Computed values

- CdZn5SeTe5 [P3m1], neutral Cd vacancy, 48-atom cell: BLYP calculated widest gap near the Fermi level 1.143 eV, calculated gap between filled and empty levels 0.000 eV
- Al3PO7 [R3m, rhombohedral], neutral interstitial H atom, simulation box of 33 atoms: OFR2 calculated widest gap near the Fermi level 5.190 eV, calculated gap between filled and empty levels 0.000 eV
- NbAsO5 [P4/n, tetragonal]: SCAN0 calculated widest gap near the Fermi level 5.906 eV, calculated gap between filled and empty levels 5.906 eV
- LiOsF6 [R-3, rhombohedral]: DFT (r2SCAN) calculated widest gap near the Fermi level 2.424 eV, calculated gap between filled and empty levels 1.955 eV
- ordered Cs0.5Rb0.5MgSb [P4mm, tetragonal], neutral Mg monovacancy, simulation box of 24 atoms: DFT (LDA) (remark: doubtful: the moment doesn't fit the electron count, so bands are partly filled on this k-mesh) calculated widest gap near the Fermi level 0.808 eV, calculated gap between filled and empty levels 0.000 eV
- CdI2-type SiS2 [P-3m1, trigonal]: HSE06+D3(BJ) calculated widest gap near the Fermi level 2.313 eV, calculated gap between filled and empty levels 2.313 eV
- ScSb5Se6Te3, ultrathin sheet: hybrid DFT (HSE06) calculated widest gap near the Fermi level 1.335 eV, calculated gap between filled and empty levels 1.335 eV
- ordered In0.75Ga0.25Se0.75S0.25, Sn replacing Ga in a sheet, 1 in every 4 substituted: hybrid DFT (HSE06) calculated widest gap near the Fermi level 1.677 eV, calculated gap between filled and empty levels 0.000 eV